First-principles data

At the r²SCAN level, Ti3Rh4In (Pmma, No. 51) shows a mean Bader basin volume (Ti) of 9.6 Å³, a mean Bader basin volume (Rh) of 19.3 Å³ and a mean Bader basin volume (In) of 15.4 Å³.
According to r²SCAN, Sr2ZnBi2 (Cmc21, No. 36) has a highest zone-centre vibration of the computed cell of 151.5 cm⁻¹.
According to r²SCAN, Be interstitial migration in ordered ferroelectric HfZrO4 (Pc, No. 7) (2+ charge state) has a migration barrier (along [1 0 0]) of 0.94 eV, a upper bound on the migration barrier (within the (0 1 0) plane) of 1.18 eV and a upper bound on the migration barrier (in all three dimensions) of 2.75 eV.
At the r²SCAN level, Al8Si (I4/mmm, No. 139) shows a states at the Fermi level per eV per atom of its element (Al 3p) of 0.24 and a states at the Fermi level per eV per atom of its element (Si 3p) of 0.31.
At the r2SCAN shifted to the HSE06 gap level, LiCuO2 (C2/m, No. 12) shows a refractive index at long wavelengths of 2.34, an electronic permittivity of 5.48, a refractive index at 589 nm of 2.53, a birefringence at long wavelengths of 0.964, a birefringence at 589 nm of 1.166 and an onset of direct absorption at 1 per μm of 2.83 eV.
According to r²SCAN, MgAg2Sb (P4/mmm, No. 123) has a plasma frequency of 6.09 eV, a rms Fermi velocity of 11.3 ×10⁵ m/s, a resistivity times mean free path of 16.0 ×10⁻¹⁶ Ω m², a lowest plasma frequency of 5.73 eV, a highest plasma frequency of 6.76 eV and a resistivity times mean free path along best axis of 14.0 ×10⁻¹⁶ Ω m².
At the HSE06 level, CoGe2F6 (C2/c, No. 15) shows a calculated band gap of 5.0 eV.
According to LDA, YLuTa2O8 (C2, No. 5) (remark: doubtful: it includes the strain energy of another functional's geometry) has a formation energy of -3.6 eV per atom.
At the r²SCAN level, NbWMo2 (P4/mmm, No. 123) shows a mean Bader charge (Nb) of 0.72 e, a mean Bader charge (W) of -0.27 e and a mean Bader charge (Mo) of -0.23 e.
At the r2SCANh level, Dy2O2S (P-3m1, No. 164) shows a volume of 16 Å³ per atom.
At the r2SCAN+rVV10 level, H2SO4 (C2/c, No. 15) shows a bulk modulus of 19 GPa.
At the HSE06 level, Ca2Ag3RuO6 (C2/m) shows a calculated least direct gap of 1.94 eV.
At the r2SCAN+rVV10 level, Fr5Br4F (I4, No. 79) shows a field gradient Vzz (Br) of -1.47 ×10²¹ V/m², a field gradient's asymmetry (Br) of 0.66, a quadrupole coupling size (Br) of 11.0 MHz, a highest NQR line (Br) of 5.88 MHz, a field gradient Vzz (F) of 0.088 ×10²¹ V/m² and a field gradient's asymmetry (F) of 0.00.
At the r2SCAN+U level, Ni3(BO3)2 kotoite shows a nearest neighbours (B–O) of 1.37 Å and a nearest neighbours (Ni–O) of 2.03 Å.
At the r²SCAN level, CaMgZn2Bi2N6 (P1, No. 1) shows a density of 6.457 g/cm³, a mean distance to the nearest neighbour of 2.073 Å, a lattice constant a of 5.565 Å, a lattice constant b of 6.077 Å, a lattice constant c of 6.080 Å and a mean distance from Mg to its 4 nearest neighbours of 2.124 Å.
At the LDA level, Zr3FeRh2 (P4/mmm, No. 123) shows a density of states within about 0.2 eV of the Fermi level of 0.918 states/eV per atom, a spin polarisation near the Fermi level of 11.99 % and a largest spin moment on one atom of 1.004 μB.
At the r2SCAN+rVV10 level, the (20-1) surface plane of SrLaO (C2/m, No. 12) (top layer O, then La) shows a work function of 2.6 eV.
At the r²SCAN level, KCuF6 (R-3m) shows an electron density of states mass of 9.3 m_e, an effective density of conduction states at 300 K of 7.1e+20 per cm³, a distance to the next conduction band of 0.20 eV, a hole mass of 5.3 m_e, a hole density of states mass of 13 m_e and an effective density of valence states at 300 K of 1.1e+21 per cm³.
At the r2SCAN+U+rVV10 level, Rb2Fe2Br7 (P1) shows an energy above hull of 59 meV/atom and a density of 3.69 g/cm³.
According to MEAM (force field), the (100) surface plane of Mn2Fe5Co (I4mm, No. 107) (slab thickness = 5.9 Å) has a surface energy of 2.1 J/m².
According to PET-OMat-S (machine-learned potential), Hf2TaTiO8 (C222, No. 21) (remark: without LO-TO splitting) has a highest zone-center phonon frequency of 807 cm⁻¹.
According to r²SCAN, Fe5N (P2/m, No. 10) has a magnetisation of 2.37 T, a size of the spin polarisation at Fermi level of 65 % and a lead of parallel spins over the best other order of 35 meV per magnetic atom.
According to PET-OMAD-S (machine-learned potential), Lu4AsTe3 (Cmmm, No. 65) (under an applied pressure of 1.5 GPa) (remark: doubtful: it relaxed to a cell whose proportions differ from the given one's by over 8%) has a volume of 25 Å³ per atom.
According to revPBE+D3, fluorite-type SrCl2 has a bulk modulus of 34 GPa. Experiment gives SrCl2 (Fm-3m) a bulk modulus of 33.5 GPa (fluorite, single crystal, 300 K, adiabatic, Hill average from single-crystal elastic constants, ultrasonic pulse).